Calculated properties

Within r²SCAN, Mg2TeSe in R-3m is found to have a total magnetic moment of 0.00 μB per formula unit. Within PBE+U, Ca2VGe2O8 in P4bm (remark: another spin order may be lower) is found to have a net moment of 1.00 μB/formula unit. TiFePd2 in I4/mmm was studied in PBEsol+SOC (remark: another spin order may be lower), where its net magnetic moment equals 2.35 μB per formula unit. Ba16Sr7PtU8O48 in I4/mmm was studied in HSE, where its total magnetic moment equals 0.00 μB/formula unit. Mn3CoAlGe in P4mm was studied in r²SCAN, where its net magnetic moment equals 12.37 μB/formula unit. Mn7F18 in R-3 was studied in r²SCAN+U+rVV10 (remark: the magnetic order is undecided), where its net magnetisation equals 21.0 μB per formula unit. Bi11Co2O20 in P1 was studied in r²SCAN+U, where its total spin moment equals 1.00 μB/formula unit. VGaSi2 in C2 was studied in r²SCAN (remark: the magnetic order is undecided), where its net moment per formula unit equals 0.26 μB. Within WC, La2Cr2O3S2 in I4/mmm (remark: not the ground state) is found to have a total spin moment of 7.72 μB/formula unit. V7PbO12 in C2/m was studied in PBE+U (remark: another spin order may be lower), where its total spin moment per formula unit equals 3.0 μB. PtTe2 in P-3m1 was studied in optB86b-vdW, where its total magnetic moment equals 0.00 μB/formula unit. rutile OsO2 was studied in LAK (remark: in its own antiferromagnetic order), where its total magnetic moment per formula unit equals 0.00 μB.